First-principles data

When Mo₂S₂SeTe (space group Pm) is calculated with rVV10, the volume of the unit cell is 127.8 Å³, the number of formula units Z is 1 and the volume per atom is 21.30 Å³. When AuCuIn2Sn6 (space group C2) is calculated with PBEsol, the volume of the unit cell (20 atoms) is 476.7 Å³ and the volume per atom is 23.83 Å³. We ran r²SCAN on PdGeSbO₆ (space group C2/c) and found that its volume of the unit cell (36 atoms) is 391.7 Å³. When thortveitite (Sc₂Si₂O₇) is calculated with SevenNet-0+D3(BJ) (machine-learned potential), the volume of the unit cell is 255.6 Å³ and the number of formula units Z is 2. We ran PBEsol on Ni₂GeSi (space group P4/nmm) and found that its volume of the unit cell is 96.38 Å³, its number of formula units Z is 2 and its volume per atom is 12.05 Å³. We ran PBE+D3(BJ) on Bi₂SbTe₃ (space group P3m1) and found that its volume of the unit cell (12 atoms) is 394.9 Å³ and its volume per atom is 32.91 Å³. We ran TM on TaCuGa₂ (space group P4/mmm) and found that its volume of the unit cell (Z = 1) is 57.50 Å³. When HfCr2 (space group Fd-3m) is calculated with LDA, the volume of the unit cell is 333.8 Å³, the number of formula units Z is 8 and the volume per atom is 13.91 Å³. When TaW₂Nb (space group Pmmm) is calculated with PBEsol, the volume of the unit cell is 65.88 Å³, the number of formula units Z is 1 and the volume per atom is 16.47 Å³. We ran r²SCAN on SrNiIr (space group Imma) and found that its volume of the unit cell is 214.1 Å³, its number of atoms in the cell is 12 and its volume per atom is 17.84 Å³. We ran r²SCAN on BaLaO (space group P4/nmm) and found that its volume of the unit cell (6 atoms) is 234.2 Å³. When In4AlAsN2Sb2 (space group Cm) is calculated with PET-OMat-S (machine-learned potential), the volume of the unit cell is 477.4 Å³ and the number of formula units Z is 2. We ran r2SCAN+U on Sr₂Mn(PO₄)(P₂O₇) (space group P2₁/c) and found that its volume of the unit cell (68 atoms) is 862.2 Å³. When Co2MnGe (space group Fm-3m) is calculated with r²SCAN, the volume of the unit cell (16 atoms) is 183.8 Å³. When In₃S₄ (space group Fd3̄m) is calculated with PET-MAD-S 1.6 (machine-learned potential), the volume of the unit cell (Z = 8) is 1350 Å³. We ran PBEsol on Zr₄CrMn₃ (space group P4/mmm) (remark: doubtful) and found that its volume of the unit cell (8 atoms) is 127.0 Å³.